{"formula": "Sr2HoSbO6", "sg": "P21/c", "xc": "r2SCAN", "remark": "without LO-TO splitting", "highest zone-center phonon [cm-1]": 751}